At the BLYP level, Hf₂Fe₂Ir₄CoNi₃Ga₄ in Fmm2, No. 42 shows a magnetic moment per atom of 0.37 μ_B/atom.

According to RPA+ on r²SCAN's orbitals, migration of the S_O–V_O pair in polar orthorhombic hafnium(IV) oxide (+2 charge state) (remark: this method missed its lab check) has an E_mig for diffusion along [0 0 1] of 1.68 eV.

At the r²SCAN level, NbFeRuPt in Pmmm, No. 47 shows a Nb 4d electron count per atom (filled states) of 4.2, a niobium 4d band centre (filled states only, Fermi level at zero) of -3.16 eV, a Fe 3d electron count per atom (filled states) of 6.6, an iron 3d band centre (filled states only, Fermi level at zero) of -2.84 eV, a Ru 4d electron count per atom (filled states) of 7.4 and a ruthenium 4d band centre (filled states only, Fermi level at zero) of -2.56 eV.

At the r²SCAN+U level, Ba2CrO4 in P21/c shows a linear pressure coefficient of Eg of -31.0 meV/GPa, a computed volume deformation potential of the band gap aV of 1.93 eV, a computed slope of the minimum direct gap vs. ln(V/V0) of 1.67 eV, a normalized volume derivative of the magnetic moment, (V/M)(dM/dV) of 0.07 and a B of 62.2 GPa.

According to r²SCAN+rVV10, wurtzite ammonium fluoride has a formation energy relative to the convex hull of 11 meV per atom, an E_coh per atom of 3.46 eV/atom and a crystal density of 1.02 g/cm³. In the lab, NH4F (P63mc) shows a density of 1.009 g/cm³ (solid, 298 K).

At the r²SCAN+rVV10 level, a PtSe₂/Mo₀.₂₅W₀.₇₅S₂ heterobilayer shows a binding energy between the layers of 15.9 meV/Å², a d_interlayer of 3.42 Å and an interface dipole Δ of -0.0210 eV.

According to r²SCAN, the (100) surface of Cs2PbCl2At2 in I4/mmm (14.1 Å film) has an E_vac − E_CBM of 2.59 eV.

According to r²SCAN, Mg₄PdPt₃ in R3̄m, No. 166 has an average volume of magnesium atoms by Bader partitioning of 5.1 Å^3, an average volume of palladium atoms by Bader partitioning of 22.8 Å^3 and an average volume of platinum atoms by Bader partitioning of 26.8 Å^3.